DD-RSH-CAM predicts that K on Ba's site in rhombohedral BaTiO3 (space group R3m) has an emission FWHM at 300 K for electron capture in charge state 0 of 0.71 eV.